First-principles data

According to r2SCAN+rVV10, Al2S3 (space group R-3c, No. 167) (remark: with most of the surface rearranged) has an elongation of the equilibrium shape of 1, a flatness of the equilibrium shape of 1.43, a share of the equilibrium shape on its main form of face of 33 %, a mean surface energy of the equilibrium shape of 0.67 J/m², a formation energy of a 5 nm particle of -1.146 eV per atom and a sphericity of the equilibrium shape of 0.91.